Computed values

Formula, Symmetry, Theory, Result
K2AuAsS4, "P21/m, no. 11", r2SCAN+rVV10, total spin moment 0.00 μB per formula unit
La6Ag2Al, "Immm, no. 71", r²SCAN, magnetic moment 0.32 μB per formula unit